r2SCAN with HSE06 band edges predicts that substitutional sulfur on the oxygen site in brookite (titanium(IV) oxide) (Wyckoff position 8c at (0.18, 0.51, 0.35), growth conditions giving the defect its lowest formation energy) (remark: further charges may be stable) has an E<sub>f</sub>(q = +4, E<sub>F</sub> = E<sub>VBM</sub>) of -7.20 eV and an E<sub>f</sub>(q = +2, E<sub>F</sub> = E<sub>VBM</sub>) of -2.15 eV. Measurements on RuS2 (Pa-3) find a = 5.59 Å (laurite, natural crystal, X-ray diffraction). r2SCAN gives pyrite-type ruthenium(IV) sulfide (Pa-3, no. 205) a unit-cell edge length a of 5.630 angstrom. rVV10 predicts that BiN<sub>2</sub>F<sub>5</sub> (Immm, no. 71) (remark: without LO-TO splitting) has a highest-frequency Γ mode without LO–TO splitting of 2323 cm-1. HSE06 predicts that Ba<sub>2</sub>SiSe<sub>4</sub> (Pnma, no. 62) has a calculated E<sub>g</sub>^dir of 3.11 eV and a calculated band gap with SOC of 3.06 eV. r2SCAN+rVV10 gives K<sub>5</sub>SrNbP<sub>4</sub> (potassium strontium niobium phosphide) (Cc, no. 9) a m*<sub>DOS</sub> (electrons) of 4.1 mₑ, an effective conduction band density of states (300 K) of 2.1e+20 per cm³, a ΔE to next CB of 0.20 eV, a hole effective mass m<sub>p</sub>* of 9.0 mₑ, a hole density-of-states effective mass of 9.1 mₑ and a hole effective density of states (Nv) at room temperature of 6.9e+20 per cm³. HSE06 predicts that a complex of substitutional carbon on the oxygen site and an oxygen-site vacancy in bixbyite diindium trioxide (Ia-3, no. 206) has a net magnetic moment of the defect with charge 0 of 0 μ_B. In experiments on GaAs (F-43m), the formation enthalpy is -71 kJ/mol (298 K). HSE06+D3 predicts that zinc-blende GaAs (F-43m) has an E<sub>form</sub> of -0.42 eV per atom. MS-B86bl gives MoFe<sub>3</sub>Si<sub>2</sub> (molybdenum iron silicide) (P4/mmm, no. 123) (-0.8% axial strain in the [001] direction) a DOS within ~0.2 eV of E<sub>F</sub> of 0.411 states/eV per atom, an E(ε) − E(0) of 0.809 meV atom⁻¹ and a longitudinal stress in uniaxial tension (+) or compression (−) of -2.924 GPa. r2SCAN+rVV10 predicts that AlRuSbS<sub>2</sub> (Pca2<sub>1</sub>, no. 29) has a shear modulus of 56 GPa and an E of 144 GPa. r2SCAN+U+rVV10 gives NiHfCl6 (P-31c) (at 300 K) a median velocity of phonons carrying heat along the best-conducting direction of 1.7 km s⁻¹ and a median lifetime of the phonons responsible for heat conduction along the easiest heat-flow direction of 11 ps. r2SCAN gives the La-Pd-Sn compound LaPdSn<sub>4</sub> (Cmcm, no. 63) an unscreened Drude plasma energy of 4.45 eV, a minimum Drude plasma frequency over polarization directions of 2.69 eV, a lowest plasmon energy of 13.41 eV, a quasi-static Q<sub>LSPR</sub> (−ε<sub>1</sub>/ε<sub>2</sub>) at 633 nm of 0.28, a solar absorptance of an opaque sample of 34 % and a T<sub>vis</sub> of a 10 nm film of 18 %. HSE06 gives holes in samarium orthotantalate (P2/c, no. 13) a S at carrier concentration 1e+18 cm⁻³ and T = 600 K of 712 μV K⁻¹, a S at carrier concentration 1e+19 cm⁻³ and T = 600 K of 515 μV K⁻¹, a S at carrier concentration 1e+20 cm⁻³ and T = 600 K of 321 μV K⁻¹ and a S at carrier concentration 1e+21 cm⁻³ and T = 600 K of 160 μV K⁻¹.